Within r2SCAN meta-GGA, TaVO5 in P21/m is found to have a unit cell volume (Z = 2) of 180.4 Å³.
Ba2CaCdSe4 in P2/m, No. 10 was studied in SevenNet-l3i5 (machine-learned potential), where its unit cell volume equals 244.6 Å³ and its number of atoms in the cell equals 8.